BeLi2SiS4 (space group I-4), T/K = 300
functional: r²SCAN
third-order force as a percentage of the second-order force for classical thermal displacements: 17
percentage contribution of four-phonon processes to the scattering of heat-carrying phonons: 8
coherence contribution to lattice thermal conductivity in percent: 1

calcium orthogermanate (space group P21/c), T/K = 300
functional: r²SCAN
third-order force as a percentage of the second-order force for classical thermal displacements: 16
percentage contribution of four-phonon processes to the scattering of heat-carrying phonons: 17
coherence contribution to lattice thermal conductivity in percent: 34

tungsten diselenide (space group P-6m2), T/K = 300
functional: r²SCAN+rVV10
third-order force as a percentage of the second-order force for classical thermal displacements: 13
percentage contribution of four-phonon processes to the scattering of heat-carrying phonons: 2
coherence contribution to lattice thermal conductivity in percent: 0.00

barium nickel tantalate (space group P-3m1), T/K = 300
functional: r²SCAN+U
third-order force as a percentage of the second-order force for classical thermal displacements: 14
percentage contribution of four-phonon processes to the scattering of heat-carrying phonons: 6
coherence contribution to lattice thermal conductivity in percent: 6

MoWSe2S2 (space group P-3m1), T/K = 300
functional: r²SCAN+rVV10
third-order force as a percentage of the second-order force for classical thermal displacements: 12
percentage contribution of four-phonon processes to the scattering of heat-carrying phonons: 3
coherence contribution to lattice thermal conductivity in percent: 0.00

CuAl2Cr3S8 (space group R3m), at 600 K
functional: r²SCAN
third-order force as a percentage of the second-order force for classical thermal displacements: 22
percentage contribution of four-phonon processes to the scattering of heat-carrying phonons: 9
coherence contribution to lattice thermal conductivity in percent: 5

SnTi2CaO6 (space group Amm2), T/K = 600
functional: r²SCAN
third-order force as a percentage of the second-order force for classical thermal displacements: 22
percentage contribution of four-phonon processes to the scattering of heat-carrying phonons: 10
coherence contribution to lattice thermal conductivity in percent: 25

monosodium phosphoramidate (space group P63), T/K = 300
functional: r²SCAN
third-order force as a percentage of the second-order force for classical thermal displacements: 16

PdSiSe3 (space group C2/m), at 300 K
functional: r²SCAN+rVV10
third-order force as a percentage of the second-order force for classical thermal displacements: 17
percentage contribution of four-phonon processes to the scattering of heat-carrying phonons: 13
coherence contribution to lattice thermal conductivity in percent: 1

BiNiO5As (space group P-1), T/K = 300
functional: r²SCAN+U
third-order force as a percentage of the second-order force for classical thermal displacements: 15
percentage contribution of four-phonon processes to the scattering of heat-carrying phonons: 5
coherence contribution to lattice thermal conductivity in percent: 5

Au2CuF8 (space group P21/c), T/K = 300
functional: r²SCAN
third-order force as a percentage of the second-order force for classical thermal displacements: 18
percentage contribution of four-phonon processes to the scattering of heat-carrying phonons: 13
coherence contribution to lattice thermal conductivity in percent: 15

zinc telluride (space group P6422), T/K = 300
functional: r²SCAN+rVV10
third-order force as a percentage of the second-order force for classical thermal displacements: 22
percentage contribution of four-phonon processes to the scattering of heat-carrying phonons: 10
coherence contribution to lattice thermal conductivity in percent: 3

scandium(III) sulfide (space group R-3), T/K = 600
functional: r²SCAN
third-order force as a percentage of the second-order force for classical thermal displacements: 25
percentage contribution of four-phonon processes to the scattering of heat-carrying phonons: 8
coherence contribution to lattice thermal conductivity in percent: 13

Ba2AlNbO6 (space group Fm-3m), at 600 K
functional: r²SCAN
third-order force as a percentage of the second-order force for classical thermal displacements: 18
percentage contribution of four-phonon processes to the scattering of heat-carrying phonons: 9
coherence contribution to lattice thermal conductivity in percent: 15

AuAsO3 (space group C2/m), T/K = 600
functional: r²SCAN
third-order force as a percentage of the second-order force for classical thermal displacements: 18
percentage contribution of four-phonon processes to the scattering of heat-carrying phonons: 15
coherence contribution to lattice thermal conductivity in percent: 4

K2CdP2O7 (space group C2/c), at 300 K
functional: r²SCAN
third-order force as a percentage of the second-order force for classical thermal displacements: 15

Bi2YbO4I (space group P4/mmm), T/K = 300
functional: r²SCAN
third-order force as a percentage of the second-order force for classical thermal displacements: 15
percentage contribution of four-phonon processes to the scattering of heat-carrying phonons: 11
coherence contribution to lattice thermal conductivity in percent: 4

ordered In0.5Ga0.5O (space group R-3m), T/K = 300
functional: r²SCAN
third-order force as a percentage of the second-order force for classical thermal displacements: 16
percentage contribution of four-phonon processes to the scattering of heat-carrying phonons: 7
coherence contribution to lattice thermal conductivity in percent: 1

CoCu2O3 (space group Pmmn), T/K = 600
functional: r²SCAN+U
third-order force as a percentage of the second-order force for classical thermal displacements: 29
percentage contribution of four-phonon processes to the scattering of heat-carrying phonons: 17
coherence contribution to lattice thermal conductivity in percent: 8

CuAgBa4O6 (space group Cmcm), T/K = 600
functional: r²SCAN
third-order force as a percentage of the second-order force for classical thermal displacements: 27
percentage contribution of four-phonon processes to the scattering of heat-carrying phonons: 11
coherence contribution to lattice thermal conductivity in percent: 21

OsNaO3 (space group Pnma), T/K = 600
functional: r²SCAN
third-order force as a percentage of the second-order force for classical thermal displacements: 25
percentage contribution of four-phonon processes to the scattering of heat-carrying phonons: 12
coherence contribution to lattice thermal conductivity in percent: 15

rubidium uranate (space group I4/mmm), T/K = 300
functional: r²SCAN
third-order force as a percentage of the second-order force for classical thermal displacements: 17
percentage contribution of four-phonon processes to the scattering of heat-carrying phonons: 15
coherence contribution to lattice thermal conductivity in percent: 6

FeAl2Se3S (space group P1), at 300 K
functional: r²SCAN
third-order force as a percentage of the second-order force for classical thermal displacements: 18
percentage contribution of four-phonon processes to the scattering of heat-carrying phonons: 9
coherence contribution to lattice thermal conductivity in percent: 1

TiOF2 (space group C2221), at 300 K
functional: r²SCAN+rVV10
third-order force as a percentage of the second-order force for classical thermal displacements: 16
percentage contribution of four-phonon processes to the scattering of heat-carrying phonons: 8
coherence contribution to lattice thermal conductivity in percent: 13